Computed values

Q: What does r²SCAN give for Al$_2$Cu$_2$PtRhTi$_2$ [P-4m2]?
A: The unit cell volume (8 atoms) is 112.4 Å³.

Q: What does HSE06 give for Cu3Au-type Pt$_3$Ti?
A: The unit cell volume (4 atoms) is 59.74 Å³.

Q: What does r²SCAN+U give for KNi2F7 [Imma]?
A: The unit cell volume (Z = 4) is 534.8 Å³.

Q: What does LAK give for HgS [P63mc]?
A: The unit cell volume is 332.1 Å³, the number of atoms in the cell is 12 and the volume per atom is 27.67 Å³.

Q: What does PBEsol give for Mn5Os [Amm2]?
A: The unit cell volume is 132.2 Å³, the number of formula units Z is 2 and the volume per atom is 11.02 Å³.

Task: estimate the PBEsol result for Mg$_{13}$RhC$_{14}$N$_{28}$ [P-3m1].
Answer: unit cell volume (56 atoms) 605.9 Å³

Task: estimate the PET-OMAD-S (machine-learned potential) result for Zr$_2$Si$_3$ [Fdd2].
Answer: unit cell volume 647.7 Å³, number of atoms in the cell 40 and volume per atom 16.19 Å³

Q: What does SOGGA give for Cd$_4$MgAgLa [P4/mmm]?
A: The unit cell volume is 167.5 Å³ and the number of atoms in the cell is 7.

Task: estimate the r²SCAN+rVV10 result for InEuBS$_4$ [I-4].
Answer: unit cell volume (Z = 2) 291.5 Å³ and volume per atom 20.82 Å³

Task: estimate the rev-vdW-DF2 result for NiSi [Pmmn].
Answer: unit cell volume (Z = 2) 46.55 Å³

Q: What does PBEsol give for Cr$_4$CN$_3$ [Cmmm]?
A: The unit cell volume (16 atoms) is 132.8 Å³.

Task: estimate the r²SCAN result for TaY$_2$O$_5$ [P-1].
Answer: unit cell volume (16 atoms) 227.4 Å³

Task: estimate the r²SCAN+U result for Li2FeW2O8 [P-1].
Answer: unit cell volume (Z = 1) 138.3 Å³

Q: What does LDA give for Sn$_3$SiO$_8$ [Immm]?
A: The unit cell volume (24 atoms) is 259.9 Å³.

Task: estimate the r²SCAN result for PaCuBaS$_4$ [P2$_1$/m].
Answer: unit cell volume (14 atoms) 325.5 Å³

Task: estimate the r²SCAN+rVV10 result for PbSrBaRaTe$_4$ [Pmma].
Answer: unit cell volume 645.4 Å³, number of atoms in the cell 16 and volume per atom 40.34 Å³

Task: estimate the PBE result for zinc-blende BP [F-43m].
Answer: unit cell volume 94.10 Å³ and number of atoms in the cell 8

Q: What does r²SCAN give for Al$_2$Ga$_2$N$_3$P [Cmm2]?
A: The unit cell volume (Z = 2) is 207.6 Å³.

Task: estimate the SevenNet-l3i5 (machine-learned potential) result for MoNbB$_4$ [P6/mmm].
Answer: unit cell volume (6 atoms) 54.59 Å³

Task: estimate the r²SCAN result for C36 Zn$_2$Hf.
Answer: unit cell volume (24 atoms) 386.9 Å³

Q: What does r²SCAN give for BaXe$_5$F$_{22}$As$_2$ [Fmmm]?
A: The unit cell volume (120 atoms) is 2213 Å³.

Task: estimate the r²SCAN+rVV10 result for Sn$_3$CaNaGeAs$_4$ [R-3m].
Answer: unit cell volume (hexagonal axes, Z = 6) 1517 Å³

Q: What does rev-vdW-DF2 give for SbBN2 [Pmmn]?
A: The unit cell volume is 93.70 Å³, the number of atoms in the cell is 8 and the volume per atom is 11.71 Å³.

Task: estimate the r²SCAN result for Al$_3$GaFe$_4$ [Pmmm].
Answer: unit cell volume 102.2 Å³ and number of formula units Z 1